crystal & space group & functional & electron density of states mass [m_e] & effective density of conduction states at 300 K [per cm³] & distance to the next conduction band [eV] & hole mass [m_e] & hole density of states mass [m_e] & effective density of valence states at 300 K [per cm³] \\
\hline
hexagonal tungsten molybdenum selenide WMoSe$_{4}$ & P$\bar{6}$m2 & r²SCAN+rVV10 & 2.0 & 6.9e+19 & 0.31 & 0.92 & 0.91 & 2.2e+19 \\
trigonal Ba$_{2}$CaBi$_{2}$ intermetallic & P$\bar{3}$m1 & r²SCAN+rVV10 & 0.18 & 1.9e+18 & 0.65 & 0.33 & 0.80 & 1.8e+19 \\